Calculated properties

| compound | space group | method | magnetic moment [μB per atom] |
|---|---|---|---|
| rock-salt zirconium monoboride | - | r2SCAN meta-GGA | 0.00 |
| Rb$_{2}$PtAs$_{2}$ | Cmcm | r2SCAN+rVV10 | 0.00 |
| BaTaN$_{2}$ | P4/nmm | r2SCAN meta-GGA | 0.11 |
| LiSn$_{2}$P$_{2}$ | P$\bar{3}$m1 | r2SCAN meta-GGA | 0.00 |